Ta2MoWSi2C6 [Cm], +2.4% biaxial strain in the (001) plane / HISS / theoretical band gap 0.00 eV